{"formula": "CaPd6Al4", "sg": "P-6m2", "xc": "r2SCAN", "average imaginary part of the interband relative permittivity (800–2500 nm)": 43}
{"formula": "Ca2RuSn2", "sg": "C2/m, monoclinic", "xc": "r2SCAN", "average imaginary part of the interband relative permittivity (800–2500 nm)": 22}